Crystal, Symmetry, System, Method, Remark, Result
Cs2NaTbCl6, Fm-3m, -, r²SCAN+rVV10, -, C11 51.4 GPa; C12 11.2 GPa; C44 11.2 GPa
"tetragonal AlGaAs2 (001) [zincblende (100)] with a tetragonal magnesium germanium arsenide (100) overlayer, lattice match 3", -, -, r²SCAN+rVV10 with dielectric-dependent hybrid r²SCAN band edges, not checked against measurements, band offset VBM(film) − VBM(substrate) -0.06 eV; band offset CBM(film) − CBM(substrate) -0.23 eV
Ba2GeO2S2, P21/m, "(010) surface, 9.2 Å film", r²SCAN, -, surface energy γ 0.51 J/m^2
rhombohedral Ca5Y3Se8, "R-3m, rhombohedral", -, r²SCAN+rVV10, -, density of states at the Fermi level 0.33 per eV per atom
tetragonal CeCo9Ge4, "I4/mcm, tetragonal", -, r²SCAN, -, number of electrons in occupied 4s states per Ge atom 1.4; mean energy of the filled germanium 4s states measured from the Fermi level -9.62 eV; number of electrons in occupied 4p states per Ge atom 3.1; mean energy of the filled germanium 4p states measured from the Fermi level -4.12 eV
cubic cadmium selenide (110) with a cubic indium arsenide (110) overlayer, -, -, HSE, -, band offset VBM(film) − VBM(substrate) 0.85 eV
tetragonal Y2TiRh4Ge3, "P-4m2, tetragonal", -, r²SCAN, -, reflectance at a wavelength of 450 nm 49 %; reflectance at a wavelength of 550 nm 48 %; reflectance at a wavelength of 633 nm 51 %; reflectance at a wavelength of 650 nm 50 %
monoclinic Ba3PtAu, "C2/m, monoclinic", -, r²SCAN, -, reflectance at a wavelength of 450 nm 27 %; reflectance at a wavelength of 550 nm 38 %; reflectance at a wavelength of 633 nm 43 %; reflectance at a wavelength of 650 nm 45 %